We ran r2SCAN meta-GGA on Ga3Mg3Pd2Rh [P-62m, no. 189] and found that its stiffness coefficient c11 is 172 GPa, its stiffness coefficient c12 is 94.1 GPa, its stiffness coefficient c13 is 84.4 GPa, its stiffness coefficient c33 is 99.7 GPa and its stiffness coefficient c44 is 51.4 GPa.
We ran r2SCAN+U and HSE06 on Bi3MnO7 [Pm, no. 6] and found that its stiffness coefficient c46 is -17.5 GPa.
When Rb2Cu(SO4)2·6H2O [P21/c] is calculated with r2SCAN meta-GGA, the stiffness coefficient c11 is 43.0 GPa, the stiffness coefficient c12 is 19.1 GPa, the stiffness coefficient c13 is 25.6 GPa, the stiffness coefficient c22 is 41.8 GPa, the stiffness coefficient c23 is 16.0 GPa and the stiffness coefficient c33 is 39.5 GPa.
When Ba2SnS4 [Pna21] is calculated with r2SCAN+rVV10, the stiffness coefficient c11 is 67.3 GPa, the stiffness coefficient c12 is 22.2 GPa, the stiffness coefficient c13 is 25.8 GPa, the stiffness coefficient c22 is 47.3 GPa, the stiffness coefficient c23 is 29.1 GPa and the stiffness coefficient c33 is 59.1 GPa.
When BaRuV2O8 [C2/m] is calculated with r2SCAN meta-GGA, the stiffness coefficient c11 is 68.1 GPa, the stiffness coefficient c12 is 41.3 GPa, the stiffness coefficient c13 is 24.4 GPa, the stiffness coefficient c22 is 158 GPa, the stiffness coefficient c23 is 61.2 GPa and the stiffness coefficient c33 is 108 GPa.
When La2Sc2Si2C [I4/mmm] is calculated with r2SCAN meta-GGA, the stiffness coefficient c11 is 183 GPa, the stiffness coefficient c12 is 41.9 GPa, the stiffness coefficient c13 is 27.7 GPa, the stiffness coefficient c33 is 125 GPa, the stiffness coefficient c44 is 34.7 GPa and the stiffness coefficient c66 is 77.1 GPa.
When Mn3S12Sb4Sm2 [P-1, no. 2] is calculated with r2SCAN meta-GGA, the stiffness coefficient c24 is 2.2 GPa, the stiffness coefficient c25 is -5.3 GPa, the stiffness coefficient c26 is -5.4 GPa, the stiffness coefficient c34 is 2.1 GPa, the stiffness coefficient c35 is -4.3 GPa and the stiffness coefficient c36 is -3.0 GPa.
We ran r2SCAN meta-GGA on B6Ba3Ge2O16 [P-1, no. 2] and found that its stiffness coefficient c24 is 0.1 GPa, its stiffness coefficient c25 is 1.6 GPa, its stiffness coefficient c26 is 10.2 GPa, its stiffness coefficient c34 is 9.0 GPa, its stiffness coefficient c35 is -2.3 GPa and its stiffness coefficient c36 is -7.5 GPa.